[DFT (r2SCAN)] Co5Zn (P-62m): magnetisation = 1.53 T, spin polarisation at Fermi level = -50 %
[MACE-MPA-0 (machine-learned potential)] MnAu5 (P-62m), at 9 GPa: lowest optical phonon at the zone centre (negative if imaginary) = 54.78 cm⁻¹
[HSE06+D3] TiSi35C36 (P3m1): density = 3.33 g/cm³, energy above competing phases = 40 meV/atom
[DFT (r2SCAN)] 54R-ZnS (R3m), neutral S vacancy, site 3a at 0 0 0.8, S-rich: defect formation energy = 3.99 eV